Simulation summary

Task: estimate the r²SCAN+rVV10 with HSE06 band edges result for a MoSi2(110) contact on Ba2NF(0001) (remark: this method failed a lab check: a barrier's change between two metals on one substrate).
Answer: Ec − EF at the interface 1.24 eV and EF − Ev at the interface 0.602 eV

Q: What does DFT (r2SCAN) give for Ga6Ba5O14 (#36)?
A: The Ba 5p orbital occupancy per atom is 5.9, the band center ε_5p − E_VBM of occupied Ba states is -10.34 eV, the Ga 4s orbital occupancy per atom is 0.5, the band center ε_4s − E_VBM of occupied Ga states is -5.05 eV, the Ga 4p orbital occupancy per atom is 0.8 and the band center ε_4p − E_VBM of occupied Ga states is -2.80 eV.